First-principles data

At the HISS level, a (010)-oriented Ga2AlBAs4 surface in Cm (3.8 Å thick film) shows a computed lowest direct band-gap energy E_dir of 2.808 eV. According to r2SCAN, LaMgZn10 in Pmmm has a Fermi-level DOS projected onto La 5d orbitals (per eV per La atom) of 0.86, a Fermi-level DOS projected onto La 4f orbitals (per eV per La atom) of 0.075 and a Fermi-level DOS projected onto Zn 3d orbitals (per eV per Zn atom) of 0.007. At the BSE on r2SCAN level, CsWOF6 in Cm (element: O) shows a BSE core-exciton binding energy of the first O K-edge peak of 3.6 eV and a linear dichroism at the O 1s absorption edge of 14.98 Mb. At the r2SCAN level, the (010) surface of PbSnS2 in C2/m (8.2 Å film) (remark: doubtful: the cells may differ in a second way, such as a distortion that only some of them made, so their differences needn't come from the stated change) shows a γ_surf of 0.15 J/m^2. According to HSE06, the F vacancy (VF) in strontium aluminum fluoride (SrAlF5) in P21/c (on the 4e position, fractional coordinates 0.22, 0.61, 0.85) has a donor level (+/0) above Ev of 7.81 eV, a donor level (+/0) below Ec of 2.01 eV, an acceptor level (0/-) above Ev of 8.16 eV and an acceptor level (0/-) below Ec of 1.66 eV. At the r2SCAN+DMFT at 600 K with U = 6 eV, J = 0.5 eV and a fixed double counting level, Mn2B3 (manganese boride) in Cmcm (u: 6.0, j: 0.5, double counting: fixed, bands: r2scan, kelvin: 600) shows a proportion of states on the magnetic ions at the poorer edge of the DMFT band gap, defined as 0 if the gap is absent or set by a broad band of 0.00 %. At the PBE0 level, a Si–Si defect pair (SiAl–SiAl) in alpha-alumina in R-3c shows a binding energy (positive means attraction) for Si_Al^+ + Si_Al^+ -> (Si_Al-Si_Al)^2+ of -0.44 eV and a binding energy (positive means attraction) for Si_Al^- + Si_Al^- -> (Si_Al-Si_Al)^2- of 2.04 eV. According to r2SCAN shifted to the HSE06 gap, Y2Ag3ScS6 (yttrium silver scandium sulfide) in C2/m has a computed energy difference ΔE (absorption onset minus band gap) of 0.46 eV, an E_onset (direct absorption, α = 10/μm) of 3.54 eV, an optical absorption coefficient for vertical transitions at a wavelength of 589 nm of 0.00 per μm and an ideal PCE at 0.5 μm absorber thickness (direct transitions only) of 4.0 %. At the r2SCAN level, Bi3Mg2Nb3O14 (bismuth magnesium niobium oxide) in R-3m (remark: has imaginary modes; without LO-TO splitting) shows a highest Γ-point phonon frequency of 855 cm-1. According to PET-MAD-S 1.6 (machine-learned potential), W3GaC2 (tungsten gallium carbide) in P63/mmc (-2.4% (0001) biaxial strain) has a strain energy of 6.922 meV atom⁻¹ and an average in-plane stress (tensile positive) of -3.096 GPa. At the r2SCAN level, TlBiF4 (thallium bismuth fluoride) in R-3m shows a lowest zone-center optical phonon frequency (negative if imaginary) of 32.24 cm-1, a relative permittivity εr (electronic contribution, averaged over directions) of 3.164, a n_avg (long-wavelength limit, mean over directions) of 1.779 and a linear birefringence (e-ray index minus o-ray index) of 0.009. At the r2SCAN with spin–orbit coupling level, valence-band holes in AgInTeSe in I212121 (remark: The undoped crystal's own electrons and holes change the coefficient by 10 μV/K or more up to 10¹⁸ per cm³ at 600 K and up to 10¹⁹ at 900 K, and the second set's often at heavier doping and lower temperature too. Those values, of which some even have their sign reversed, hang on the gap, and on giving electrons and holes the same relaxation time. r2SCAN usually makes a gap too narrow. HSE06 gives these bands a gap of 0.81 eV) shows a S (600 K, doping 1e+18 cm⁻³) of 257 μV K⁻¹, a S (600 K, doping 1e+19 cm⁻³) of 385 μV K⁻¹, a S (600 K, doping 1e+20 cm⁻³) of 207 μV K⁻¹ and a S (600 K, doping 1e+21 cm⁻³) of 84 μV K⁻¹.